Q: What does r2SCAN give for CuPd4Fe3 (#139)?
A: The mean interband ε2 from 800 to 2500 nm is 29.